{"compound": "YZn₆Ga₆", "space_group": "#71", "method": "r²SCAN", "mean Bader charge (Y) [e]": 1.62, "mean Bader charge (Zn) [e]": -0.04, "mean Bader charge (Ga) [e]": -0.23}
{"compound": "Pm3̄m SrZrO₃(110) on P3₁21 B₂O₃(011̄1)", "method": "r2SCAN+rVV10", "work of separation [J/m²]": 1.53, "shortest distance across [Å]": 1.42, "interface dipole [eV]": -1.97}
{"compound": "LuPdAs", "space_group": "#189", "method": "HSE06+SOC", "undoped conductivity over relaxation time (a, 300 K) [×10¹⁸ per Ω m s]": 24, "undoped conductivity over relaxation time (a, 600 K) [×10¹⁸ per Ω m s]": 26, "undoped conductivity over relaxation time (a, 900 K) [×10¹⁸ per Ω m s]": 29, "undoped conductivity over relaxation time (c, 300 K) [×10¹⁸ per Ω m s]": 71, "undoped conductivity over relaxation time (c, 600 K) [×10¹⁸ per Ω m s]": 77, "undoped conductivity over relaxation time (c, 900 K) [×10¹⁸ per Ω m s]": 89}
{"compound": "LaScGe", "space_group": "#139", "system": "(101) facet, terminated by Sc over La", "method": "r²SCAN", "work function [eV]": 2.88}